RbNp(AsO4)2 (#148) by r2SCAN meta-GGA => saturation magnetization 0.11 T
Li2Ga (#63) by r2SCAN meta-GGA => width of the energy window where the principal components of Re ε differ in sign 0.00 eV, chroma 6, L* 78, a* -5, color coordinate b* 3, lowest of the three principal plasma energies 3.23 eV
Cu3Ga3Te4Se2 (#5), Te-on-Se antisite (Te(Se)), 2b (0 0.75 0.5), allowed μ_i giving the lowest defect E_form by r²SCAN+rVV10 with HSE06 band edges => defect formation energy with E_F halfway between the VBM and CBM -0.09 eV
SrCaZnP2 (#36), Al-on-Zn substitution (Al(Zn)) by r²SCAN with HSE06 band edges => (+/0) thermodynamic transition level above the valence band edge 0.97 eV, (+/0) thermodynamic transition level below the conduction band edge 0.03 eV
D022 TaGa3 by r2SCAN meta-GGA => elastic stiffness C11 266 GPa, elastic stiffness C12 110 GPa, elastic stiffness C13 65.7 GPa, elastic stiffness C33 280 GPa, elastic stiffness C44 81.3 GPa, elastic stiffness C66 124 GPa
Ba7Sn(BO3)6 (#148), 600 K by r2SCAN meta-GGA => κ_L 0.84 W/(m·K), κ_lat without phonon-isotope scattering 0.84 W/(m·K), lattice contribution to the thermal conductivity with 100 nm grains 0.79 W/(m·K), lattice contribution to the thermal diffusivity 0.34 mm²/s, constant-volume volumetric heat capacity ρc_v 2.43 MJ/(m³ K), C_v-weighted anharmonic phonon linewidth as % of frequency 7.1
Pt3Pd2Zn4 (P-3m1), (10-11) surface, 10.1 Å film by r2SCAN meta-GGA => avg. NN distance r_NN 2.535 Å, vertical distance between the film's topmost and bottommost nuclei 9.077 Å, smallest interatomic separation 2.467 Å
Pt6SnPb5 (#155) by DFT (PBEsol) (remark: without LO-TO splitting) => top zone-centre optical mode 173 cm^-1
HgFeNpO6 (P42nm) by r²SCAN+U => Np–O nearest-neighbor distance 1.96 Å, Fe–O nearest-neighbor distance 1.97 Å, Hg–O nearest-neighbor distance 2.21 Å
Fd-3m Ti2C(111) on Fm-3m ZrO2(111) by r²SCAN+rVV10 => shortest interfacial contact distance 2.05 Å, interfacial dipole 1.07 eV
Yb2HfH8 (#44) by r2SCAN meta-GGA => E above hull 0.0 meV atom⁻¹, cohesive energy (E_coh) 3.24 eV per atom, ρ_calc 9.11 g/cm³, SOC-corrected formation energy -0.593 eV per atom
silver(I) tellurite (Ag2TeO3) (#14) by derived from HSE06, and from the study of self-trapping (r²SCAN, with the carrier's self-interaction removed), with any spin-orbit correction => theoretical bandgap with any SOC correction, minus the depth of the electron polaron level 1.95 eV
HgZn2Te3 (#36) by HSE06 hybrid DFT => E_form -0.5 eV per atom
RbAg2AsO4 (#121) by r2SCAN meta-GGA => V_zz(Rb) -1.69 ×10²¹ V/m², EFG asymmetry parameter η at the Rb site 0.00, abs(C_Q) for Rb 5.46 MHz, highest NQR transition frequency for Rb 2.73 MHz, V_zz(Ag) 10.1 ×10²¹ V/m², EFG asymmetry parameter η at the Ag site 0.00
Ca5YIn6 (#71) by r2SCAN meta-GGA => Y–In nearest-neighbor distance 3.25 Å, Ca–In nearest-neighbor distance 3.29 Å
Na2CoO3 (C2/m) by r²SCAN+U => V_zz(Co) -14.7 ×10²¹ V/m², EFG asymmetry parameter η at the Co site 0.20, abs(C_Q) for Co 150 MHz, highest NQR transition frequency for Co 31.9 MHz
epsilon-niobium(III) nitride, under 3 GPa by r2SCAN meta-GGA => volumetric strain -0.929 %
CuMgRhF6 (#102) by r2SCAN meta-GGA => ε_inf 9.02, ionic contribution to the dielectric constant 5.22, refractive index 3.00, birefringence 0.728, electronic zero-frequency reflectivity R(0) 0.250, high-frequency polarizability α_∞ 18.5 Å³ per formula unit
La0.5Y0.5Sc0.75In0.25O3–La0.5Y0.5Al0.5Sc0.5O3 heterointerface, (001) orientation, at the in-plane lattice constant of SrTiO3 by a dielectric-dependent hybrid+SOC => valence band offset (first layer relative to the second layer) 0.212 eV, theoretical E_g(first layer) 6.597 eV, theoretical E_g(second layer) 6.673 eV
Rb2SnH6 (#225), in the unit cell of K2SnH6 by HSE06 hybrid DFT => theoretical bandgap 2.4 eV
Hg3In6P5S4 (#119) by r²SCAN+rVV10 => net magnetic moment μ 0.0 μB/atom
SmPtSi (#109) by r2SCAN meta-GGA => E_form -1.3 eV per atom
LaBiSb2 (P4/mmm) by r²SCAN+rVV10 => unscreened Drude plasma energy 6.91 eV, energy of the lowest-lying plasmon 14.27 eV, plasmonic figure of merit −ε′/ε″ at 633 nm 0.45, solar absorptance of an opaque sample 29 %, VLT (10 nm film) 19 %, width of the energy range where the principal components of Re ε differ in sign 0.00 eV
Zr2Ru5ZnSi2 (#127) by r2SCAN meta-GGA => ε_1 at 633 nm 10, imaginary part of the dielectric function at 633 nm 24